DFT results

Li3AlF6 (Pna21), Be on Al's site, in the growth that favours it most | r2SCAN with HSE06 band edges (remark: further charges may be stable) | defect formation energy at mid-gap -0.56 eV
AgAsO4 (C2/c) | r2SCAN meta-GGA | electronic contribution to the dielectric constant 4.84 | ionic contribution to the dielectric constant 2.47 | optical refractive index 2.20 | Δn 0.333 | sub-gap reflectivity R 0.140 | electronic polarizability 12.0 Å³ per formula unit
GdSeCl (Pmmn, No. 59) | r2SCAN+rVV10 shifted to the HSE06 gap | refractive index along the a axis at 589 nm 2.29 | refractive index along the b axis at 589 nm 2.50 | RI at 589 nm (along c) 2.17
Ir3Ga2Al (P4/mmm, No. 123) | r2SCAN meta-GGA | shortest Ir–Al distance 2.60 Å | shortest Ir–Ga distance 2.62 Å
I222 Ag2BaSnSe4(001) on P21/c La2SiO5(100) | r2SCAN+rVV10 with HSE06 band edges | hole barrier from the film into the substrate 2.38 eV | electron barrier from the substrate into the film -2.99 eV
PdAl (Pnma, No. 62) | HSEsol+SOC | calculated bandgap 0.0 eV
Mg3ScAlN4 (C2/c) | r2SCAN meta-GGA | net magnetic moment μ 0.0 Bohr magnetons per atom
Ni5Zn2GeB2 (P4/mbm, No. 127) | r2SCAN meta-GGA | unscreened Drude plasma energy 3.91 eV | smallest eigenvalue of the unscreened plasma frequency tensor 3.19 eV | lowest plasmon frequency 15.60 eV | quasi-static Q_LSPR (−ε_1/ε_2) at 633 nm 0.29 | total solar absorptance of an opaque surface 40 % | fraction of daylight transmitted by a 10-nm-thick film 32 %
amorphous Ga0.6Ta0.4O1.9 on 4H-SiC | r2SCAN with hybrid band edges (remark: a learned potential made the glass) | hole barrier from the semiconductor into the insulator 2.455 eV
FeZn3 (21-30) (P6_3/mmc, No. 194) | r2SCAN meta-GGA | WF 4.4 eV
YFeSi (P4/nmm) | r2SCAN meta-GGA | ρ 5.20 g/cm³
ScRhCuAu (Pmmm, No. 47) | r2SCAN meta-GGA | shear modulus of elasticity 68.9 GPa | tensile modulus 181 GPa | ν 0.31 | ρ 11.1 g/cm³ | bulk modulus (K) 161 GPa | A^U 0.33